Calculated properties

[AK13] CuBS2 (P21): harmonic average of the effective mass of holes over crystal directions = 1.682 m0
[LAK] C16H10ZnN4O2 (P-1): calculated lowest direct bandgap = 2.701 eV